Computed values

crystal	space group	case	theory	remark	result
Ca$_3$BN$_3$	P4/mmm	B vacancy (VB), under the most favorable growth conditions for the defect	r²SCAN with HSE06 band edges	-	formation energy with Fermi level at valence band top (charge 0) 2.30 eV; formation energy with Fermi level at valence band top (charge -2) 3.78 eV; formation energy with Fermi level at valence band top (charge -3) 4.95 eV
ZnAlON	Pmc21	C on O's site, in equilibrium with the phases into which the crystal would decompose	r²SCAN with HSE06 band edges	-	formation energy with Fermi level at valence band top (charge -1) 6.98 eV; formation energy with Fermi level at valence band top (charge -2) 10.01 eV
1T-SnSe2	P-3m1	Se on Sn's site, in the growth that favours it most	r²SCAN+rVV10 with HSE06 band edges	further charges may be stable	formation energy with Fermi level at valence band top (charge 0) 0.51 eV
Zn$_3$GaAlSe$_6$ (zinc gallium aluminum selenide)	R3	Dy substituting for Zn (DyZn), under the most favorable growth conditions for the defect	r²SCAN with HSE06 band edges	-	formation energy with Fermi level at valence band top (charge +1) 0.24 eV; formation energy with Fermi level at valence band top (charge -1) 4.70 eV; formation energy with Fermi level at valence band top (charge -2) 7.44 eV; formation energy with Fermi level at valence band top (charge -3) 9.80 eV